Computed values

MgAl2TeS6 (C2/c) | DFT (r2SCAN) | F_vib including zero-point energy at 50 K 45 meV/atom | F_vib including zero-point energy at 100 K 42 meV/atom | F_vib including zero-point energy at 200 K 28 meV/atom | F_vib including zero-point energy at 298 K 4 meV/atom | F_vib including zero-point energy at 600 K -109 meV/atom | F_vib including zero-point energy at 1000 K -316 meV/atom
ZrMnAl (Imma) | DFT (r2SCAN) | stiffness coefficient c11 203 GPa | stiffness coefficient c12 31.5 GPa | stiffness coefficient c13 28.2 GPa | stiffness coefficient c22 212 GPa | stiffness coefficient c23 45.7 GPa | stiffness coefficient c33 187 GPa
Al2SnO5 (Cmcm), vanadium replacing aluminum | r2SCAN, against HSE06's band edges | donor ionization energy ΔED from the conduction band edge 1.80 eV | ionisation energy of the defect's deepest level with respect to the closer band edge 1.93 eV
ZrPdPt7 (Fmm2) | r2SCAN+SOC | average volume per atom 15.6 Å3/atom
ordered BaIn0.25Ga0.75 (Pmm2) | DFT (r2SCAN) | average volume per atom 37.0 Å3/atom
MgZr2N3 (Immm) | DFT (r2SCAN) | enthalpy of formation -1.73 eV/atom
CsCuScF6 (Imma) | DFT (r2SCAN) | distance between the nearest copper and fluorine atoms 1.88 angstrom | distance between the nearest scandium and fluorine atoms 2.00 angstrom | distance between the nearest cesium and fluorine atoms 3.18 angstrom
ordered CrBr0.5Cl1.5 (Pm) | r2SCAN+U+rVV10 | enthalpy of formation -1.25 eV/atom
Rb3AcPu2Te6 (C2/m) | r2SCAN+rVV10 | magnitude of the Pu spin magnetic moment with spin-orbit coupling 4.81 μB | total spin moment M_spin with spin–orbit coupling (SOC) 9.74 μB per formula unit
Y2Si2O7 (Pnma), evaluated at temperature T = 600 K | DFT (r2SCAN) | κ_lat (a axis) 2.8 W/m·K | lattice thermal conductivity along [010] 3.4 W/m·K | κL along c 3.1 W/m·K
CdP2O6N2H6 (P-3), scheme: MBD-FI, parts: layers | HSE06+TS (on r2SCAN+D4's structures) | E_exf (HSE06+TS) 118.9 meV Å⁻²
MnZrTe3 (P21/m), at 600 K | r2SCAN+rVV10 | κ_lat (a axis) 0.66 W/m·K | lattice thermal conductivity along [010] 1.1 W/m·K | κL along c 1.1 W/m·K
SnSiC3 (R-3m) | hybrid DFT (HSE06) | calculated band gap 0.00 eV
HfTa2Cr8Al (P3m1) | DFT (r2SCAN) | ε2 at 0.5 eV excluding the intraband (Drude) term 69 | ε2 at 0.75 eV excluding the intraband (Drude) term 55 | ε2 at 1 eV excluding the intraband (Drude) term 56 | ε2 at 1.25 eV excluding the intraband (Drude) term 44 | ε2 at 1.5 eV excluding the intraband (Drude) term 41 | ε2 at 2 eV excluding the intraband (Drude) term 36
YNi4Au3O12 (Im-3) | r2SCAN+U | reflectance dip wavelength 660 nm | dip reflectivity R_dip 14 %
KCeHgCl6 (P-31c) | r2SCAN+rVV10 | Hg 5d-band center vs. VBM (occupied states) -7.28 eV | Cl 3p electron count per atom (filled states) 5.5 | Cl 3p-band center vs. VBM (occupied states) -3.67 eV
SiC2N4(111)/Mg2Sn(111) stack | r2SCAN+rVV10 with HSE06 band edges | VBO (SiC2N4 − Mg2Sn) -3.11 eV | CBO (SiC2N4 − Mg2Sn) 2.41 eV
SrAg2F6 (P21/m) | r2SCAN shifted to the HSE06 gap | refractive index at 35° from [001] at a wavelength of 589 nm 1.62 | nb(589 nm) 1.93 | 589 nm refractive index along an indicatrix axis inclined at 43° to a 2.12
Al8SnO14 (C2/m) | DFT (r2SCAN) | D_calc 3.99 g/cm^3 | energy above the convex hull of competing phases 92 meV/atom | crystal binding energy relative to isolated atoms 6.15 eV/atom
hexagonal BN(0001) deposited on AlP(110) | r2SCAN+rVV10 | work of separation 0.255 J/m2 | smallest cross-interface atomic separation 3.40 angstrom | interface dipole Δ -0.247 eV
Rh2Al9 (P21/c), Al and Rh on each other's sites, charge: 0 | DFT (r2SCAN) | site-exchange energy for two neighboring atoms 2.17 eV
Cd3BeS4 (I-42m), aluminum replacing beryllium | hybrid DFT (HSE06) | (+1/0) defect level above the top of the valence band 2.67 eV | donor ionization energy (+1/0) 0.04 eV
ScMnFe2C (P4/mmm) | DFT (r2SCAN) | scandium site moment -0.57 μB | manganese site moment 2.88 μB | iron site moment 2.50 μB | carbon site moment -0.11 μB
AmClF2 (Cmcm) | r2SCAN shifted to the HSE06 gap | na(589 nm) 1.78 | nb(589 nm) 1.83 | index of refraction for c-polarized light (589 nm) 1.73